{"formula": "kesterite-type copper zinc tin sulphide", "xc": "HSE06 with spin-orbit coupling where it matters, at 300 K", "electron density-of-states effective mass (HSE06) [m0]": 0.19}